Calculations on the hexagonal TaCo3(0001) surface (P63/mmc) (d_slab = 4.1 Å) with PBEsol+DMFT yield a Sommerfeld coefficient γ of 30.272 mJ/(mol K²).
Calculations on orthorhombic V3Mo (Cmcm) with PBEsol+DMFT yield a Sommerfeld coefficient γ of 15.460 mJ/(mol K²).
Calculations on Co2Rh3Al3 (P4/mmm) with PBEsol+DMFT yield a Sommerfeld coefficient γ of 55.824 mJ/(mol K²).
Calculations on CoPd2PtSe6 (R-3) with PBEsol+DMFT yield a Sommerfeld coefficient γ of 15.25 mJ/(mol K²).